| compound | symmetry | system | functional | remark | result |
|---|---|---|---|---|---|
| rhombohedral Na3AuS2 | #167 | - | DFT-r2SCAN | without LO-TO splitting | ω_max(Γ) 362 cm-1 |
| cubic ordered AlSb0.75As0.25 | #215 | C_Sb center, growth conditions giving the lowest defect formation energy | r²SCAN+rVV10 with HSE06 band edges | - | formation energy (E_F = E_g/2) 1.35 eV |
| tetragonal Ba5Y8Mn4O21 | #87 | - | r²SCAN+U | - | elastic constant C16 6.1 GPa |
| NbVO5 | P4/nmm | on the lattice of NbPO5 | DFT-HSE06 | - | avg. NN distance r_NN 1.694 Å; average distance from the V site to its 4 nearest neighbors 1.671 Å |